Computed values

| Compound | Space group | Functional | Result |
|---|---|---|---|
| monazite-type bismuth orthophosphate | P2₁/c, monoclinic | r²SCAN+rVV10 | cell volume V 293.0 Å³; number of atoms in the cell 24; volume per atom 12.21 Å³ |
| Mg5Y | P4/mmm | BEEF-vdW | cell volume V 145.4 Å³; number of formula units Z 1 |
| SrNiGa₆ | P4/mmm, tetragonal | optB88-vdW | cell volume V (Z = 1) 154.3 Å³ |
| Pt₂Br₃F₅ | P-1, triclinic | rev-vdW-DF2 | cell volume V (20 atoms) 376.0 Å³ |
| NbWMo2 | Imm2 | BEEF-vdW | cell volume V 131.7 Å³; number of formula units Z 2; volume per atom 16.46 Å³ |
| Mo₂Ga₃ | P4/m, tetragonal | PET-OMat-S (machine-learned potential) | cell volume V (Z = 2) 155.4 Å³ |
| Tl₂UF₆ | Immm, orthorhombic | r²SCAN+U | cell volume V (Z = 2) 342.4 Å³ |
| SrRh₆Ga₁₂ | R-3m, rhombohedral | r²SCAN | cell volume V (hexagonal axes) 958.7 Å³; number of formula units Z 3 |
| indium mononitride | R3m, rhombohedral | PET-OMAD-S (machine-learned potential) | cell volume V (hexagonal axes, 30 atoms) 466.0 Å³ |
| KInH | R-3m | PBEsol | cell volume V (hexagonal axes) 462.2 Å³; number of atoms in the cell 18 |
| Na₄P₂O₇ | P2₁2₁2₁, orthorhombic | r²SCAN | cell volume V 671.8 Å³; number of formula units Z 4 |
| NaCl-type stannous sulfide | - | PET-MAD-S 1.6 (machine-learned potential) | cell volume V 197.9 Å³; number of atoms in the cell 8 |